{"compound": "Au2CuGe", "space_group": "P4/mmm", "method": "r2SCAN", "Drude plasma energy ħΩ_p [eV]": 6.86, "root-mean-square Fermi velocity [×10⁵ m/s]": 10.2, "electrical resistivity times electron MFP [×10⁻¹⁶ Ω m²]": 10.9, "minimum plasma frequency [eV]": 6.77, "largest principal plasma frequency [eV]": 7.04, "resistivity scaling figure of merit ρλ for the best axis [×10⁻¹⁶ Ω m²]": 9.83}
{"compound": "(1 1 1)-oriented V3Zn3N surface", "space_group": "Fd-3m", "method": "r2SCAN", "specific surface energy [J/m2]": 1.8}
{"compound": "Y2Ni2Zn", "space_group": "C2/c", "method": "r2SCAN", "width of the hyperbolic frequency range [eV]": 0.00, "⟨ε2^inter⟩ (800–2500 nm)": 44}
{"compound": "BaCa2ScO4F", "space_group": "I4/mcm", "method": "SevenNet-0 (machine-learned potential)", "lowest zone-center optical phonon frequency (negative if imaginary) [cm^-1]": 63.87}
{"compound": "Cu3Au4Al", "space_group": "I4/mmm", "method": "r2SCAN", "principal component of the electric field gradient at the aluminum site [×10²¹ V/m²]": 0.06, "ηQ(Al)": 0.00, "Al NQCC (absolute value) [MHz]": 0.201, "highest nuclear quadrupole resonance frequency of aluminum [MHz]": 0.060}
{"compound": "ordered Zr0.2Ti0.8Fe", "space_group": "P4/mmm", "method": "r2SCAN + spin-orbit coupling", "magnetic anisotropy energy density [MJ/m³]": 0.14, "magnetocrystalline energy [meV per magnetic atom]": 0.024, "μ₀H_K [T]": 1.4, "magnetic hardness parameter √(K/(μ₀M_s²))": 1.74, "theoretical (BH)_max [kJ/m³]": 11, "spin contribution to the magnetization [T]": 0.24}
{"compound": "Mg2HgZn2Se5", "space_group": "I-4m2", "system": "neutral Se vacancy, site 4f at 0 0.5 0.06, Se-rich", "method": "r2SCAN+rVV10", "unrelaxed defect formation energy [eV]": 3.79, "ΔM_net [Bohr magnetons]": 0.0}
{"compound": "Mn3FeCo2Ni6", "space_group": "Pmm2", "system": "constrained to the Mn3FePt2Ni6 lattice", "method": "HSE06", "calculated energy band gap [eV]": 0.0}
{"compound": "LuRhIn5", "space_group": "P4/mmm", "method": "r2SCAN", "principal component of the electric field gradient at the lutetium site [×10²¹ V/m²]": -2.74, "ηQ(Lu)": 0.00, "Lu NQCC (absolute value) [MHz]": 231, "highest nuclear quadrupole resonance frequency of lutetium [MHz]": 49.6}
{"compound": "KMoO3F", "space_group": "P21/m", "method": "r2SCAN", "principal component of the electric field gradient at the potassium site [×10²¹ V/m²]": -1.30, "ηQ(K)": 0.40, "K NQCC (absolute value) [MHz]": 1.90, "highest nuclear quadrupole resonance frequency of potassium [MHz]": 0.975, "principal component of the electric field gradient at the molybdenum site [×10²¹ V/m²]": -11.6, "ηQ(Mo)": 0.43}
{"compound": "molybdite (MoO3)", "system": "Cu(i) center", "method": "r2SCAN+rVV10 with HSE06 band edges", "remark": "further charges may be stable", "(+3/+2) triple donor level above the valence band [eV]": 0.45, "(+3/+2) triple donor level below the conduction band [eV]": 2.82, "(+2/+1) double donor level above the valence band [eV]": 1.85, "(+2/+1) double donor level below the conduction band [eV]": 1.42, "(+1/0) donor level above the valence band [eV]": 3.16, "(+1/0) donor level below the conduction band [eV]": 0.12}
{"compound": "Be3TeSe2", "space_group": "P31", "method": "DD-RSH-CAM with spin-orbit coupling", "calculated energy band gap [eV]": 3.1}
{"compound": "Cu3MgFe2O8", "space_group": "R-3m", "system": "neutral V(O) center, 6c position, (x, y, z) = (0, 0, 0.25), oxygen-rich environment", "method": "r2SCAN+U", "energy of formation [eV]": 1.8}
{"compound": "CuMnTaO6", "space_group": "P42nm", "method": "r2SCAN+U", "magnetic moment [μ_B/atom]": 0.0}
{"compound": "zinc-blende CdTe", "space_group": "F-43m", "system": "Cr on Cd's site", "method": "r2SCAN+rVV10 with HSE06 band edges", "number of singly occupied orbitals in the +1 charge state": 3, "number of singly occupied orbitals in the 0 charge state": 4, "number of singly occupied orbitals in the -1 charge state": 5}
{"compound": "K3La3HfSe8", "space_group": "R-3m", "method": "r2SCAN + spin-orbit coupling", "energy separation of the spin-split valence bands [meV]": 0.00, "valence-band spin-splitting constant [eV Å]": 0.00, "conduction band spin-splitting energy [meV]": 0.00, "linear spin-splitting coefficient of the conduction band [eV Å]": 0.00}